Q: What does r2SCAN meta-GGA give for cubic inverse perovskite Ca3GeO (temperature: 300, doping: 18)?
A: The p-type PF_max (300 K, τ = 10 fs) is 7.0 μW/(cm K²) and the doping-optimized p-type power factor along the most favorable axis at room temperature for a 10 fs scattering time is 7.0 μW/(cm K²).